SevenNet-l3i5 (machine-learned potential) run on SnCd2Se2Te (P-3m1) finished: unit cell volume = 160.8 Å³, number of atoms in the cell = 6